NbFe3 (space group Fm-3m) / SevenNet-l3i5 (machine-learned potential) / cell volume 207.0 Å³ / number of atoms in the cell 16
CsTaN2 (space group I-42d) / r2SCAN / cell volume (Z = 4) 341.0 Å³
Co2PtNiSi4 (space group Pm) / vdW-DF-C09 / cell volume 100.7 Å³ / number of formula units Z 1
NiAgIn4 (space group P4/mmm) / HSE06 / cell volume 130.8 Å³ / number of atoms in the cell 6
BaScCo4P4 (space group P4/mmm) / r2SCAN / cell volume (10 atoms) 152.2 Å³ / volume per atom 15.22 Å³
Nb8CuNi3Pt12 (space group R-3m) / r2SCAN / cell volume (hexagonal axes, 72 atoms) 1122 Å³ / volume per atom 15.58 Å³
ScI3 (space group R-3) / r2SCAN+D3(BJ) / cell volume (hexagonal axes, 24 atoms) 918.4 Å³
LaAlPAs (space group Cm) / LDA / cell volume (Z = 4) 398.4 Å³
B3N2P (space group Amm2) / PBE+D4 / cell volume 262.2 Å³ / number of atoms in the cell 24
Sr2Pt2GaAl (space group Ibam) / PBEsol / cell volume 546.0 Å³ / number of formula units Z 4
Lu2HfIn5 (space group Cmmm) / PET-OMAD-S (machine-learned potential) / cell volume 365.0 Å³ / number of formula units Z 2 / volume per atom 22.81 Å³
MgGaAs (space group C2) / PBEsol / cell volume 266.8 Å³ / number of formula units Z 4